Computed values

When MgTaRh2 (P4/mmm) is calculated with MACE-MPA-0 (machine-learned potential), the volume of the conventional unit cell is 63.81 Å³ and the number of formula units Z is 1.

We ran PET-OMAD-S (machine-learned potential) on CdLi2SiSe4 (I-42m) and found that its volume of the conventional unit cell is 374.5 Å³ and its number of atoms in the cell is 16.

We ran optB88-vdW on NiPtAl2 (P4/mmm) and found that its volume of the conventional unit cell is 54.14 Å³ and its number of formula units Z is 1.

When Ga5PtSc3 (P-62m) is calculated with mBEEF, the volume of the conventional unit cell (Z = 1) is 155.5 Å³ and the volume per atom is 17.28 Å³.